First-principles data

Rb3La2Sb3 (Pmmn)
functional: r²SCAN+rVV10
unit cell volume: 710.1 Å³
number of formula units Z: 2

CoCu3Al5 (I-4m2)
functional: EAM (force field)
unit cell volume: 295.7 Å³
number of formula units Z: 2

Cu5Te4 (P-3m1)
functional: r2SCAN meta-GGA
unit cell volume (Z = 1): 200.8 Å³

SrAuAl2Ge (I4mm)
functional: mBEEF
unit cell volume: 207.6 Å³
number of atoms in the cell: 10

ordered Cd0.2Hg0.8Te (I-4m2)
functional: Stillinger-Weber (force field)
unit cell volume: 675.1 Å³
number of atoms in the cell: 20

Mg5RuZn6 (Cmmm)
functional: r2SCAN meta-GGA
unit cell volume (24 atoms): 388.3 Å³

ordered Sn0.25Si0.25Ge0.5 (P3m1)
functional: PET-MAD-S 1.6 (machine-learned potential)
unit cell volume (4 atoms): 101.0 Å³

CsOsF6 (R-3m)
functional: r2SCAN meta-GGA
unit cell volume (hexagonal axes, Z = 3): 446.2 Å³
volume per atom: 18.59 Å³

UOs2B2 (I4/mmm)
functional: r2SCAN meta-GGA
unit cell volume: 140.0 Å³
number of atoms in the cell: 10

Cd2HgSeTe2 (Imm2)
functional: r²SCAN-L
unit cell volume: 404.2 Å³
number of atoms in the cell: 12

MgGeAsP (I212121)
functional: HSE12
unit cell volume (16 atoms): 368.8 Å³

Y2MnCuSi4 (Amm2)
functional: PET-OMat-S (machine-learned potential)
unit cell volume (16 atoms): 272.4 Å³

Bi2P2Te4I3Br (Cm)
functional: r²SCAN+D3(BJ)
unit cell volume (24 atoms): 825.2 Å³
volume per atom: 34.39 Å³

KCuP (P-6m2)
functional: r2SCAN meta-GGA
unit cell volume: 67.62 Å³
number of formula units Z: 1

ZnGa2GeAs4 (I-4)
functional: r2SCAN meta-GGA
unit cell volume: 362.2 Å³
number of atoms in the cell: 16

RuIrGeSi (P4mm)
functional: AM05
unit cell volume: 53.19 Å³
number of atoms in the cell: 4